DFT results

tetragonal TaHfB2 (space group P4/mmm) by rev-vdW-DF2 => volume of the unit cell 51.42 Å³, number of formula units Z 1
Sr4Ga3Sn (space group Pmm2) by r2SCAN meta-GGA => conventional cell volume 257.4 Å³, number of formula units Z 1, volume per atom 32.17 Å³
monoclinic PbAg2GeS4 (space group C2/m) by DFT (PBE) => unit cell volume (16 atoms) 325.3 Å³, volume per atom 20.33 Å³
elpasolite YNaCs2F6 (space group Fm-3m) by DFT (PBE) => cell volume V 774.6 Å³, number of atoms in the cell 40
tetragonal W2Ba3N6 (space group I4/mmm) by r2SCAN meta-GGA => unit cell volume (Z = 2) 367.1 Å³, volume per atom 16.69 Å³
ScInAl2O6 (space group Cm) by MACE-MPA-0+D3(BJ) (machine-learned potential) => cell volume 232.9 Å³, number of atoms in the cell 20
tetragonal PtOsZr2Sb2 (space group I-42d) by r2SCAN meta-GGA => unit cell volume (Z = 4) 514.1 Å³, volume per atom 21.42 Å³
L11 PtPd by LAK => unit cell volume (hexagonal axes, 6 atoms) 96.45 Å³, volume per atom 16.08 Å³
trigonal PbCl2 (space group P-3m1) by DFT-LDA => cell volume V 85.59 Å³, number of formula units Z 1, volume per atom 28.53 Å³
trigonal Y2Cs2S3Te (space group P3m1) by DFT (PBEsol) => volume of the unit cell 240.3 Å³, number of formula units Z 1
orthorhombic GaSbO4 (space group Pnc2) by mBEEF => volume of the conventional unit cell 127.6 Å³, number of atoms in the cell 12
tetragonal NbBa2LaO6 (space group P4/mmm) by DFT (PBE) => cell volume (10 atoms) 169.7 Å³
rhombohedral GdLiTe2 (space group R-3m) by r²SCAN+rVV10 => unit cell volume (hexagonal axes) 346.4 Å³, number of formula units Z 3, volume per atom 28.87 Å³
In4GaP2Sb3 (space group R3m) by HISS => volume of the conventional unit cell (hexagonal axes) 878.3 Å³, number of formula units Z 3
24H-CdI2 by optB88-vdW => unit cell volume 1353 Å³, number of atoms in the cell 36
triclinic Hg4Cd2TeS3Se2 (space group P1) by PET-OMAD-S (machine-learned potential) => volume of the conventional unit cell 331.9 Å³, number of atoms in the cell 12